DFT results

Task: estimate the r2SCAN+rVV10 with HSE06 band edges result for CdCl2 on HfSe3 (remark: this method failed a lab check: barrier for holes).
Answer: hole barrier from the lower sheet into the upper 3.26 eV